[PBE+D3] tetragonal BeCuCl4 (P-4m2, tetragonal) (remark: doubtful: the run may have ended in a false, metastable or unconverged electronic or spin state): magnetic moment = 0.00 μB/formula unit
[r2SCAN+rVV10] rhombohedral Ga2SrP2 (R-3m, rhombohedral): net magnetic moment = 0.00 μB/formula unit
[r2SCAN+U] orthorhombic VMg3O4 (Cmmm, orthorhombic): magnetic moment = 0.00 μB per formula unit
[PBE] hexagonal GaNiTi (P6_3/mmc, hexagonal): net moment per formula unit = 0.00 μB